tetragonal LaYMn4Si4 [P4/mmm], neutral antisite manganese on the silicon sublattice (Mn_{Si}) (5-fold site), supercell size: 30 atoms, reference: pure elements by PBEsol (remark: doubtful) → E_form 2.1 eV
rhombohedral Na2PbCdCl6 [R3], +1.5% [1-100] uniaxial strain by G0W0+BSE → binding energy of the lowest zero-momentum exciton 0.787 eV, optical gap (lowest bright exciton) 5.350 eV, 589 nm refractive index with excitonic contributions included 1.908
Y4MgCr3O12 [P-1] by r2SCAN+U → single-crystal elastic constant C24 -0.7 GPa, single-crystal elastic constant C25 -2.0 GPa, single-crystal elastic constant C26 -0.7 GPa, single-crystal elastic constant C34 2.9 GPa, single-crystal elastic constant C35 5.2 GPa, single-crystal elastic constant C36 -0.3 GPa
tetragonal HfNi6Sn [P4/mmm], neutral missing tin atom (v_{Sn}), supercell size: 32 atoms, reference: pure elements by PBEsol → E_form 3.4 eV
Co(0001) on WO3(001) (monoclinic tungsten trioxide structure) by r2SCAN+rVV10 (remark: this method failed a lab check: a work of adhesion's change between two substrates) → work of separation 1.01 J m⁻², work of adhesion (capped at twice the metal surface energy) 1.01 J m⁻², wetting angle θ 127 deg
hexagonal Cu7Ag [P-6m2] by OFR2 (remark: doubtful: it includes the strain energy of another functional's geometry) → ΔEf 0.1 eV atom⁻¹
cubic SnPtGe [F-43m] by PET-MAD-S 1.6 (machine-learned potential) (remark: without LO-TO splitting) → ω_max(Γ) 151 1/cm
MnP-type zirconium monotelluride by r2SCAN → σ_abs/V for a small spherical nanoparticle in water at λ = 400–700 nm 14 μm²/μm³, σ_abs/V for a small spherical nanoparticle in water at λ = 700–1350 nm 5.8 μm²/μm³